Calculated properties

At the r²SCAN level, Pt2Cu3Zn3 (Pmmm) shows a volume-normalized absorption cross section of a small nanosphere in water (400–700 nm) of 22 μm²/μm³ and a volume-normalized absorption cross section of a small nanosphere in water (700–1350 nm) of 3.5 μm²/μm³. According to r²SCAN, NbFe4Cu (F-43m) has a volume-normalized absorption cross section of a small nanosphere in water (400–700 nm) of 12 μm²/μm³ and a volume-normalized absorption cross section of a small nanosphere in water (700–1350 nm) of 3.7 μm²/μm³. According to r²SCAN, Ba2SrPd2 (Immm) has a volume-normalized absorption cross section of a small nanosphere in water (400–700 nm) of 24 μm²/μm³ and a volume-normalized absorption cross section of a small nanosphere in water (700–1350 nm) of 8.8 μm²/μm³. According to r²SCAN, Y6NiAl2 (P-62m) has a volume-normalized absorption cross section of a small nanosphere in water (400–700 nm) of 20 μm²/μm³ and a volume-normalized absorption cross section of a small nanosphere in water (700–1350 nm) of 7.0 μm²/μm³.